Within rVV10, a 2D sheet of tin platinum sulfide Sn2PtS6 in C2/m (2-layer) is found to have an energy of cleavage of 0.40 J/m^2.
Within r²SCAN, the (0001) surface of gadolinium iron boride Gd5Fe2B6 in R-3m (top layer half a plane of Gd, then 2 Gd) is found to have a local magnetic moment of the topmost Gd atoms of 7.42 Bohr magnetons.
Within HSE06+D3(BJ), GaHSe in P1 is found to have a wavenumber of the lowest-lying optical phonon at the Brillouin zone centre (negative if imaginary) of 57.90 cm⁻¹.
L12 Pd3Sn in Pm-3m was studied in r²SCAN, where its single-axis rms displacement u_rms (Pd, 0 K) equals 0.038 Å and its single-axis rms displacement u_rms (Sn, 0 K) equals 0.036 Å.
Within r2SCAN+rVV10, C26H36MnN2O14 in P-1 is found to have a shortest H–O distance of 0.97 Å, a shortest H–C distance of 1.08 Å, a shortest C–O distance of 1.26 Å, a shortest N–C distance of 1.34 Å, a shortest C–C distance of 1.38 Å and a shortest Mn–O distance of 2.14 Å.
InB5O8(OH)2 in C2 (at 300 K) was studied in r²SCAN, where its κL ∥ a (within one 100 nm grain) equals 9.1 W m⁻¹ K⁻¹, its κL along b in a single 100 nm grain equals 9.2 W m⁻¹ K⁻¹ and its phonon thermal conductivity in the c direction inside one 100 nm grain equals 7.3 W m⁻¹ K⁻¹.
The O self-interstitial in M-type HoO4Ta was studied in r2SCAN with HSE06 band edges, where its no. of unpaired e⁻ (charge +2) equals 0.00, its no. of unpaired e⁻ (charge +1) equals 1, its no. of unpaired e⁻ (charge 0) equals 0.00 and its no. of unpaired e⁻ (charge -2) equals 0.00.
Pd2Au2Al in I4/mmm was studied in r²SCAN, where its electronic density of states N(EF) with SO coupling equals 0.30 per eV per atom.
the silver tantalum nitride Ag13Ta12N11 in P-3m1 was studied in r²SCAN, where its density ρ equals 12.83 g/cm³, its energy relative to the most stable decomposition products equals 49 meV/atom, its E_coh equals 5.94 eV atom⁻¹ and its DOS at the Fermi level equals 0.15 per eV per atom.
Within r²SCAN, BC2Nb4 in Cmcm is found to have a R at λ = 450 nm of 47 %, a R at λ = 550 nm of 53 %, a R at λ = 633 nm of 58 % and a R at λ = 650 nm of 58 %.
C13H15NO5 in P-1 was studied in r2SCAN+rVV10, where its N 2p orbital occupancy per atom equals 3.4 and its occupied N 2p band centre relative to the VBM equals -7.10 eV.
Within r2SCAN+U, the cadmium manganese oxide Cd2MnO4 in Pbam (remark: the magnetic order is undecided) is found to have a net magnetic moment μ of 0.43 Bohr magnetons per atom.
SrMg(111) on top of Ca2GeO4(010) was studied in r2SCAN+rVV10, where its shortest interatomic distance across the interface equals 2.00 Å and its interface dipole equals 1.60 eV.
Within r²SCAN, CaF4La2S2 in I4/mmm is found to have a single-axis rms displacement u_rms (Ca, 0 K) of 0.048 Å, a single-axis rms displacement u_rms (La, 0 K) of 0.033 Å, a single-axis rms displacement u_rms (S, 0 K) of 0.050 Å and a single-axis rms displacement u_rms (F, 0 K) of 0.063 Å.
Sc5Pd4Ge6 in Immm was studied in r²SCAN, where its Ge 4p orbital occupancy per atom equals 3.1 and its centre of gravity of the occupied Ge 4p states with respect to the Fermi energy equals -3.38 eV.
Li3As(0001) on top of HgF2(111) was studied in r2SCAN+rVV10, where its work of separation (WoS) equals 2.86 J/m^2 and its shortest interatomic distance across the interface equals 1.78 Å.
the copper selenide Cu3Se4 in C2/m was studied in r²SCAN, where its ε1 at 633 nm equals -4.2 and its imaginary part of the relative permittivity at 633 nm equals 9.7.
Within r²SCAN, the Y-Sc-Zn compound YScZn in Pnma is found to have a localized surface plasmon resonance quality factor −ε1/ε2 at 633 nm of 0.06, an opaque-surface solar absorptance α_sol of 44 %, a luminous transmittance of a 10 nm thick film of 28 %, a bandwidth of hyperbolic dispersion of 0.00 eV and an average interband ε₂ between 800 and 2500 nm of 39.
Within r2SCAN+rVV10, the thallium scandium plutonium sulfide Tl3ScPu3S8 in R-3m is found to have an E_f of -1.59 eV atom⁻¹.
C3N6Y2 in C2/m was studied in HISS, where its volume equals 12.6 Å^3/atom.
Within r²SCAN, a neutral Co-on-Al antisite (next to 10 Al and 1 Fe) in Fe-Co-Al compound FeCoAl12 in Amm2 (28-site supercell) is found to have an average DOS within approximately ±0.4 eV of the Fermi level of 0.331 states/eV per atom.
Within r2SCAN with spin–orbit coupling, AuGeP in C2 (remark: The undoped crystal's own electrons and holes change the coefficient by 10 μV/K or more up to 10¹⁸ per cm³ at 600 K and up to 10¹⁹ at 900 K, and the second set's often at heavier doping and lower temperature too. Those values hang on the gap, and on giving electrons and holes the same relaxation time. r2SCAN usually makes a gap too narrow. HSE06 gives these bands a gap of 0.57 eV) is found to have a Seebeck coeff. (intrinsic, 3rd most conductive direction, 300 K) of 402 μV/K, a Seebeck coeff. (intrinsic, 3rd most conductive direction, 600 K) of 347 μV/K and a Seebeck coeff. (intrinsic, 3rd most conductive direction, 900 K) of 246 μV/K.
A F–H defect pair (F_O–H_i) in wurtzite BeO was studied in HSE06, where its pairing energy for Fermi level at the valence band maximum (positive if bound) equals -0.71 eV, its pairing energy for Fermi level in the middle of the gap (positive if bound) equals 0.17 eV and its pairing energy for neutral defects (positive if bound) equals 5.06 eV.
the barium iron ruthenium oxide Ba3FeRu2O9 in P63/mmc was studied in r2SCAN+U (remark: metallic, and in good metals electrons carry most of the heat), where its Pugh ratio (K/G) equals 1.95, its longitudinal speed of sound equals 5.73 km s⁻¹, its transverse wave speed cT equals 3.16 km s⁻¹, its mean sound velocity vm equals 3.53 km s⁻¹, its Debye temperature (ΘD) equals 441 K and its amorphous limit of the lattice thermal conductivity equals 1.2 W m⁻¹ K⁻¹.